Simulation summary

Within optPBE-vdW, GaV2ZrN [Cmcm, orthorhombic] is found to have a cell volume of 274.7 Å³ and a number of atoms in the cell of 20. Within r2SCAN, antiperovskite BiCa3N is found to have a cell volume (Z = 1) of 116.4 Å³. diamond cubic Si [Fd-3m] was studied in revPBE, where its cell volume equals 166.2 Å³ and its number of atoms in the cell equals 8. Within HSE06+D3, C7H8N4S [P2_1, monoclinic] is found to have a cell volume of 406.5 Å³ and a number of atoms in the cell of 40. MgO [Fm-3m] was studied in revTPSS, where its cell volume equals 75.51 Å³ and its number of atoms in the cell equals 8. AlPtO2 [R-3m, rhombohedral] was studied in HSE06, where its cell volume (hexagonal axes) equals 123.6 Å³ and its number of atoms in the cell equals 12. Within RPBE, AlGa3Ti4 [Pmmm, orthorhombic] is found to have a cell volume (8 atoms) of 131.3 Å³. Ag2LaAl [R-3m, rhombohedral] was studied in PET-OMAD-S (machine-learned potential), where its cell volume (hexagonal axes) equals 266.4 Å³, its number of formula units Z equals 3 and its volume per atom equals 22.20 Å³. Within r2SCAN, Ba(OCN)I [Pnma] is found to have a cell volume of 477.0 Å³ and a number of formula units Z of 4. Within rev-vdW-DF2, BaCaB4F16 [C2/m] is found to have a cell volume of 522.5 Å³ and a number of formula units Z of 2. Within PBE, Ga4Si7Se4 [C2, monoclinic] is found to have a cell volume of 691.2 Å³ and a number of formula units Z of 2. Within LDA, In3Al2YTe6 [C2/m, monoclinic] is found to have a cell volume of 688.7 Å³, a number of atoms in the cell of 24 and a volume per atom of 28.69 Å³. Within PBE, Mg5SSe3Te [Imm2, orthorhombic] is found to have a cell volume of 549.5 Å³, a number of formula units Z of 2 and a volume per atom of 27.47 Å³. Within PET-MAD-S 1.6+D3(BJ) (machine-learned potential), Mg2ZnCaO4 [Pmm2, orthorhombic] is found to have a cell volume (8 atoms) of 83.25 Å³ and a volume per atom of 10.41 Å³. Within r2SCAN+rVV10, Zn2CaN2 [P-3m1, trigonal] is found to have a cell volume (Z = 1) of 60.65 Å³. TiTaWAg [P4mm] was studied in optB88-vdW, where its cell volume equals 68.77 Å³ and its number of formula units Z equals 1. Within SevenNet-0 (machine-learned potential), PbZrSrO5 [P-1, triclinic] is found to have a cell volume (16 atoms) of 255.9 Å³. Within r2SCAN, inverse spinel magnesium orthostannate [Imma, orthorhombic] is found to have a cell volume of 323.1 Å³, a number of formula units Z of 4 and a volume per atom of 11.54 Å³. Within PBEsol, CuPt-ordered Ga2PAs [R3m] is found to have a cell volume (hexagonal axes, 12 atoms) of 256.4 Å³. Within HSE06, Pb4AgLi3Te4F4 [I-42m, tetragonal] is found to have a cell volume (32 atoms) of 710.5 Å³. Cu2Ni8Fe [C2/m, monoclinic] was studied in MACE-MPA-0 (machine-learned potential), where its cell volume equals 246.4 Å³, its number of atoms in the cell equals 22 and its volume per atom equals 11.20 Å³. Ti2NP [P6_3/mmc, hexagonal] was studied in PBEsol, where its cell volume equals 94.60 Å³, its number of atoms in the cell equals 8 and its volume per atom equals 11.82 Å³. Within r2SCAN, PdRh36Ni23La12 [P-6m2, hexagonal] is found to have a cell volume (72 atoms) of 1156 Å³. AuSr2Te [R-3m, rhombohedral] was studied in r2SCAN+rVV10, where its cell volume (hexagonal axes, Z = 3) equals 414.1 Å³.